DFT results

Within r²SCAN+rVV10 shifted to the HSE06 gap, RuMo2Te4 (space group P1) is found to have a refractive index at 589 nm (at 23° from c) of 3.97, a refractive index at 589 nm (at 35° from a) of 4.07 and a refractive index at 589 nm (at 46° from b) of 4.36.

CuMgPu2O8 (space group Cmmm, no. 65) was studied in r²SCAN shifted to the HSE06 gap, where its refractive index at 589 nm (along a) equals 2.78, its refractive index at 589 nm (along b) equals 2.41 and its refractive index at 589 nm (along c) equals 3.96.

Mg3Ga2Br8 (space group C2/m, no. 12) was studied in r²SCAN+rVV10 shifted to the HSE06 gap, where its refractive index at 589 nm (along b) equals 1.99, its refractive index at 589 nm (along c) equals 2.00 and its refractive index at 589 nm (perpendicular to the bc plane) equals 2.05.

Eu2(CO3)3 (space group C2) was studied in r²SCAN shifted to the HSE06 gap, where its refractive index at 589 nm (at 22° from a) equals 1.78, its refractive index at 589 nm (along b) equals 1.80 and its refractive index at 589 nm (at 22° from c) equals 1.80.

Ra2InO3Br (space group P4/nmm, no. 129) was studied in r²SCAN shifted to the HSE06 gap, where its refractive index at 589 nm (across c) equals 2.03 and its refractive index at 589 nm (along c) equals 2.02.

NaSr3BiO6 (space group R-3c, no. 167) was studied in r²SCAN shifted to the HSE06 gap, where its refractive index at 589 nm (across c) equals 1.95 and its refractive index at 589 nm (along c) equals 1.93.

Within r²SCAN+rVV10 shifted to the HSE06 gap, SeS (selenium monosulfide) (space group C2, no. 5) is found to have a refractive index at 589 nm (along b) of 2.63, a refractive index at 589 nm (at 7° from a) of 2.97 and a refractive index at 589 nm (nearly perpendicular to the ab plane) of 3.35.

BiTe2Br4 (space group P-1, no. 2) was studied in r²SCAN+rVV10 shifted to the HSE06 gap, where its refractive index at 589 nm (at 38° from c) equals 2.39, its refractive index at 589 nm (at 28° from a) equals 2.29 and its refractive index at 589 nm (at 45° from b) equals 2.65.

Within r²SCAN+U shifted to the HSE06 gap, Na2CoPd2O6 (space group C2/m) is found to have a refractive index at 589 nm (perpendicular to the ab plane) of 2.34, a refractive index at 589 nm (along b) of 2.93 and a refractive index at 589 nm (along a) of 2.96.

C16H16BClFeO3 (space group P-1, no. 2) was studied in r²SCAN+rVV10 shifted to the HSE06 gap, where its refractive index at 589 nm (at 35° from a) equals 1.71, its refractive index at 589 nm (at 47° from c) equals 1.77 and its refractive index at 589 nm (at 43° from b) equals 1.86.

C14H14Cl2N4O4 (space group P21/c, no. 14) was studied in r²SCAN+rVV10 shifted to the HSE06 gap, where its refractive index at 589 nm (at 46° from c) equals 1.67, its refractive index at 589 nm (along b) equals 1.81 and its refractive index at 589 nm (at 32° from a) equals 2.02.

As measured, GeS (Pnma) has a refractive index of 3.5 (single crystal, 298 K, zero-frequency limit, electronic part only). Within r²SCAN shifted to the HSE06 gap, GeS (germanium(II) sulfide) (space group P212121, no. 19) is found to have a refractive index at 589 nm (along a) of 3.41, a refractive index at 589 nm (along b) of 3.50 and a refractive index at 589 nm (along c) of 3.54.

Within r²SCAN shifted to the HSE06 gap, Bi3O2F5 (space group Pnma, no. 62) is found to have a refractive index at 589 nm (along a) of 2.06, a refractive index at 589 nm (along b) of 2.04 and a refractive index at 589 nm (along c) of 2.02.

Within r²SCAN shifted to the HSE06 gap, Ca2AuN (space group R-3m) is found to have a refractive index at 589 nm (across c) of 4.24 and a refractive index at 589 nm (along c) of 3.78.

Within r²SCAN+rVV10 shifted to the HSE06 gap, C2H8I3NSn (space group Pna21, no. 33) is found to have a refractive index at 589 nm (along a) of 2.29, a refractive index at 589 nm (along b) of 2.22 and a refractive index at 589 nm (along c) of 2.35.

Cs3BaGe2Cl9 (space group P-3m1, no. 164) was studied in r²SCAN+rVV10 shifted to the HSE06 gap, where its refractive index at 589 nm (across c) equals 1.99 and its refractive index at 589 nm (along c) equals 1.98.